DFT results

Crystal  Symmetry  Theory  Result
Pt3Sn  P-6m2  PBEsol  unit cell volume (Z = 8) 515.5 Å³
La3Ni  Pnma  vdW-DF3-opt2  unit cell volume (16 atoms) 462.7 Å³
Bi$_{4}$Sc$_{3}$ZrCd$_{4}$  I$\bar{4}$2m  PBEsol  unit cell volume (24 atoms) 597.4 Å³; volume per atom 24.89 Å³
In1 Nd4 S9 Sb1  P4<sub>3</sub>2<sub>1</sub>2  BLYP  unit cell volume (Z = 8) 3175 Å³
Ga2C  P-3m1  PBEsol  unit cell volume (3 atoms) 38.17 Å³
Zn$_{15}$Ag$_{2}$Y$_{2}$  R$\bar{3}$m  r²SCAN  unit cell volume (hexagonal axes, 57 atoms) 901.2 Å³
Zn3In2O4  R3m  r²SCAN  unit cell volume (hexagonal axes, Z = 3) 389.9 Å³
LiGeTaO$_{5}$  C2/c  r²SCAN  unit cell volume 401.3 Å³; number of formula units Z 4; volume per atom 12.54 Å³